Simulation summary

DFT-r2SCAN run on Sr2Mg4InGe3 (P-4m2) finished: mass density = 4.13 g/cm³
DFT-r2SCAN run on La3NiIr2Zn3 (#189) finished: mass density = 9.499 g/cm³, average distance from each atom to its closest neighbor = 2.781 Å, lattice parameter a = 7.329 Å, lattice parameter c = 3.968 Å, average distance from Ir to its 6 nearest neighbors = 2.949 Å, average distance from Ni to its 6 nearest neighbors = 2.567 Å